Q: What does r2SCAN+U shifted to the HSE06 gap give for Fe2MgYO6 in No. 1?
A: The calculated E_onset − Eg is 0.32 eV, the direct absorption onset at α = 10 μm⁻¹ is 1.76 eV, the 589 nm absorption coefficient due to k-conserving transitions is 25 per μm and the ideal solar cell efficiency for a 0.5 μm thick absorber with direct absorption only is 22.7 %.

Q: What does r2SCAN shifted to the HSE06 gap give for NpLa3P2N8 in No. 164?
A: The calculated E_onset − Eg is 0.61 eV, the direct absorption onset at α = 10 μm⁻¹ is 3.08 eV, the 589 nm absorption coefficient due to k-conserving transitions is 0.23 per μm and the ideal solar cell efficiency for a 0.5 μm thick absorber with direct absorption only is 12.8 %.

Q: What does r2SCAN+rVV10 shifted to the HSE06 gap give for MnCd4Te5 in No. 82?
A: The calculated E_onset − Eg is 0.03 eV, the direct absorption onset at α = 10 μm⁻¹ is 2.83 eV, the 589 nm absorption coefficient due to k-conserving transitions is 3.2 per μm and the ideal solar cell efficiency for a 0.5 μm thick absorber with direct absorption only is 23.1 %.

Task: estimate the r2SCAN shifted to the HSE06 gap result for Cd3NaKO4 in No. 8.
Answer: calculated E_onset − Eg 0.03 eV, direct absorption onset at α = 10 μm⁻¹ 2.40 eV, 589 nm absorption coefficient due to k-conserving transitions 6.4 per μm and ideal solar cell efficiency for a 0.5 μm thick absorber with direct absorption only 26.9 %

Task: estimate the r2SCAN+rVV10 shifted to the HSE06 gap result for Na2Y2PaS6 in C2/m.
Answer: calculated E_onset − Eg 0.06 eV, direct absorption onset at α = 10 μm⁻¹ 4.65 eV, 589 nm absorption coefficient due to k-conserving transitions 6.4 per μm and ideal solar cell efficiency for a 0.5 μm thick absorber with direct absorption only 21.4 %

Task: estimate the r2SCAN+rVV10 shifted to the HSE06 gap result for Ba6N3H2Cl in P-3m1.
Answer: calculated E_onset − Eg 0.34 eV, direct absorption onset at α = 10 μm⁻¹ 2.87 eV, 589 nm absorption coefficient due to k-conserving transitions 0.20 per μm and ideal solar cell efficiency for a 0.5 μm thick absorber with direct absorption only 15.2 %

Q: What does r2SCAN+rVV10 shifted to the HSE06 gap give for Sn3Ba14As12 in No. 146?
A: The calculated E_onset − Eg is 0.03 eV, the direct absorption onset at α = 10 μm⁻¹ is 1.92 eV, the 589 nm absorption coefficient due to k-conserving transitions is 17 per μm and the ideal solar cell efficiency for a 0.5 μm thick absorber with direct absorption only is 30.3 %.

Q: What does r2SCAN shifted to the HSE06 gap give for BiGaPt2Ti2 in No. 122?
A: The calculated E_onset − Eg is 0.35 eV, the direct absorption onset at α = 10 μm⁻¹ is 1.75 eV, the 589 nm absorption coefficient due to k-conserving transitions is 37 per μm and the ideal solar cell efficiency for a 0.5 μm thick absorber with direct absorption only is 23.6 %.

Task: estimate the r2SCAN+rVV10 shifted to the HSE06 gap result for IrTaSe4 in No. 8.
Answer: calculated E_onset − Eg 0.19 eV, direct absorption onset at α = 10 μm⁻¹ 1.28 eV, 589 nm absorption coefficient due to k-conserving transitions 12 per μm and ideal solar cell efficiency for a 0.5 μm thick absorber with direct absorption only 24.0 %

Q: What does r2SCAN+U+rVV10 shifted to the HSE06 gap give for TiNa2CsBr6 in No. 1?
A: The calculated E_onset − Eg is 0.20 eV, the direct absorption onset at α = 10 μm⁻¹ is 4.30 eV, the 589 nm absorption coefficient due to k-conserving transitions is 0.00 per μm and the ideal solar cell efficiency for a 0.5 μm thick absorber with direct absorption only is 2.7 %.

Q: What does r2SCAN+rVV10 shifted to the HSE06 gap give for CdPdCl4 in P21/c?
A: The calculated E_onset − Eg is 0.26 eV, the direct absorption onset at α = 10 μm⁻¹ is 2.78 eV, the 589 nm absorption coefficient due to k-conserving transitions is 0.00 per μm and the ideal solar cell efficiency for a 0.5 μm thick absorber with direct absorption only is 7.6 %.

Task: estimate the r2SCAN shifted to the HSE06 gap result for CeAl4C4 in I4/m.
Answer: calculated E_onset − Eg 0.33 eV, direct absorption onset at α = 10 μm⁻¹ 1.42 eV, 589 nm absorption coefficient due to k-conserving transitions 55 per μm and ideal solar cell efficiency for a 0.5 μm thick absorber with direct absorption only 19.6 %

Q: What does r2SCAN shifted to the HSE06 gap give for Zn3CdO4 in No. 156?
A: The calculated E_onset − Eg is 0.01 eV, the direct absorption onset at α = 10 μm⁻¹ is 2.42 eV, the 589 nm absorption coefficient due to k-conserving transitions is 7.4 per μm and the ideal solar cell efficiency for a 0.5 μm thick absorber with direct absorption only is 28.2 %.

Task: estimate the r2SCAN+rVV10 shifted to the HSE06 gap result for Y2TmCs3Te6 in No. 12 (remark: 4f levels left out).
Answer: calculated E_onset − Eg 0.93 eV, direct absorption onset at α = 10 μm⁻¹ 2.96 eV, 589 nm absorption coefficient due to k-conserving transitions 0.00 per μm and ideal solar cell efficiency for a 0.5 μm thick absorber with direct absorption only 4.0 %

Q: What does r2SCAN+rVV10 shifted to the HSE06 gap give for RbVH2Cl8 in P-1?
A: The calculated E_onset − Eg is 0.12 eV, the direct absorption onset at α = 10 μm⁻¹ is 2.13 eV, the 589 nm absorption coefficient due to k-conserving transitions is 4.7 per μm and the ideal solar cell efficiency for a 0.5 μm thick absorber with direct absorption only is 20.2 %.

Task: estimate the r2SCAN shifted to the HSE06 gap+SOC result for Bi3Se4Br in No. 12.
Answer: calculated E_onset − Eg 0.18 eV, direct absorption onset at α = 10 μm⁻¹ 1.76 eV, 589 nm absorption coefficient due to k-conserving transitions 26 per μm and ideal solar cell efficiency for a 0.5 μm thick absorber with direct absorption only 27.6 %

Task: estimate the r2SCAN+rVV10 shifted to the HSE06 gap result for UTlSe2Cl in No. 11.
Answer: calculated E_onset − Eg 0.13 eV, direct absorption onset at α = 10 μm⁻¹ 3.27 eV, 589 nm absorption coefficient due to k-conserving transitions 0.00 per μm and ideal solar cell efficiency for a 0.5 μm thick absorber with direct absorption only 11.7 %

Task: estimate the r2SCAN shifted to the HSE06 gap result for RuCs2Cl2F4 in No. 69.
Answer: calculated E_onset − Eg 1.36 eV, direct absorption onset at α = 10 μm⁻¹ 4.44 eV, 589 nm absorption coefficient due to k-conserving transitions 0.00 per μm and ideal solar cell efficiency for a 0.5 μm thick absorber with direct absorption only 0.6 %

Task: estimate the r2SCAN+rVV10 shifted to the HSE06 gap result for RhLiCs2I6 in No. 164.
Answer: calculated E_onset − Eg 0.33 eV, direct absorption onset at α = 10 μm⁻¹ 2.55 eV, 589 nm absorption coefficient due to k-conserving transitions 0.00 per μm and ideal solar cell efficiency for a 0.5 μm thick absorber with direct absorption only 13.4 %

Task: estimate the r2SCAN shifted to the HSE06 gap result for Sc2Se2S in No. 12.
Answer: calculated E_onset − Eg 0.62 eV, direct absorption onset at α = 10 μm⁻¹ 2.66 eV, 589 nm absorption coefficient due to k-conserving transitions 0.055 per μm and ideal solar cell efficiency for a 0.5 μm thick absorber with direct absorption only 12.0 %

Task: estimate the r2SCAN shifted to the HSE06 gap result for CrBON in No. 26.
Answer: calculated E_onset − Eg 0.25 eV, direct absorption onset at α = 10 μm⁻¹ 2.47 eV, 589 nm absorption coefficient due to k-conserving transitions 0.00 per μm and ideal solar cell efficiency for a 0.5 μm thick absorber with direct absorption only 12.3 %

Task: estimate the r2SCAN shifted to the HSE06 gap result for β-mercuric chromate.
Answer: calculated E_onset − Eg 0.40 eV, direct absorption onset at α = 10 μm⁻¹ 3.61 eV, 589 nm absorption coefficient due to k-conserving transitions 0.00 per μm and ideal solar cell efficiency for a 0.5 μm thick absorber with direct absorption only 3.2 %

Task: estimate the r2SCAN shifted to the HSE06 gap result for MnAcTl2O6 in No. 1.
Answer: calculated E_onset − Eg 0.09 eV, direct absorption onset at α = 10 μm⁻¹ 3.24 eV, 589 nm absorption coefficient due to k-conserving transitions 2.0 per μm and ideal solar cell efficiency for a 0.5 μm thick absorber with direct absorption only 24.9 %

Q: What does r2SCAN shifted to the HSE06 gap+SOC give for BiTlP2S7 in No. 14?
A: The calculated E_onset − Eg is 0.13 eV, the direct absorption onset at α = 10 μm⁻¹ is 2.75 eV, the 589 nm absorption coefficient due to k-conserving transitions is 0.00 per μm and the ideal solar cell efficiency for a 0.5 μm thick absorber with direct absorption only is 12.5 %.

Task: estimate the r2SCAN shifted to the HSE06 gap result for RhCoHf2As2 in No. 6.
Answer: calculated E_onset − Eg 0.20 eV, direct absorption onset at α = 10 μm⁻¹ 2.23 eV, 589 nm absorption coefficient due to k-conserving transitions 8.2 per μm and ideal solar cell efficiency for a 0.5 μm thick absorber with direct absorption only 26.1 %

Q: What does r2SCAN+rVV10 shifted to the HSE06 gap give for Sr5Sb2OS in P4/mmm?
A: The calculated E_onset − Eg is 0.03 eV, the direct absorption onset at α = 10 μm⁻¹ is 2.48 eV, the 589 nm absorption coefficient due to k-conserving transitions is 4.1 per μm and the ideal solar cell efficiency for a 0.5 μm thick absorber with direct absorption only is 28.7 %.

Q: What does r2SCAN+rVV10 shifted to the HSE06 gap give for Re6Cs4Se13 in No. 15?
A: The calculated E_onset − Eg is 0.29 eV, the direct absorption onset at α = 10 μm⁻¹ is 2.77 eV, the 589 nm absorption coefficient due to k-conserving transitions is 0.51 per μm and the ideal solar cell efficiency for a 0.5 μm thick absorber with direct absorption only is 16.9 %.

Q: What does r2SCAN shifted to the HSE06 gap give for RuNpRhO6 in No. 163?
A: The calculated E_onset − Eg is 0.19 eV, the direct absorption onset at α = 10 μm⁻¹ is 2.21 eV, the 589 nm absorption coefficient due to k-conserving transitions is 2.4 per μm and the ideal solar cell efficiency for a 0.5 μm thick absorber with direct absorption only is 25.4 %.

Task: estimate the r2SCAN+U shifted to the HSE06 gap result for NiNa6O4 in No. 9.
Answer: calculated E_onset − Eg 0.18 eV, direct absorption onset at α = 10 μm⁻¹ 3.91 eV, 589 nm absorption coefficient due to k-conserving transitions 0.00 per μm and ideal solar cell efficiency for a 0.5 μm thick absorber with direct absorption only 11.9 %

Q: What does r2SCAN+rVV10 shifted to the HSE06 gap give for AuSeO4 in P-1?
A: The calculated E_onset − Eg is 0.04 eV, the direct absorption onset at α = 10 μm⁻¹ is 1.12 eV, the 589 nm absorption coefficient due to k-conserving transitions is 2.4 per μm and the ideal solar cell efficiency for a 0.5 μm thick absorber with direct absorption only is 30.6 %.

Task: estimate the r2SCAN shifted to the HSE06 gap result for Li2P2Se6 in No. 12.
Answer: calculated E_onset − Eg 0.31 eV, direct absorption onset at α = 10 μm⁻¹ 2.48 eV, 589 nm absorption coefficient due to k-conserving transitions 0.00 per μm and ideal solar cell efficiency for a 0.5 μm thick absorber with direct absorption only 15.4 %

Q: What does r2SCAN+rVV10 shifted to the HSE06 gap give for SrBSe3 in No. 14?
A: The calculated E_onset − Eg is 0.03 eV and the direct absorption onset at α = 10 μm⁻¹ is 2.19 eV.